Simulation summary

With r²SCAN, we obtain for Ca1 Mg1 O1 S1 (space group No. 29) an E(VB) − E(VB−1) of 0.00 eV.
With r²SCAN, we obtain for Ag3 Al2 F9 (space group No. 167) an E(VB) − E(VB−1) of 0.00 eV.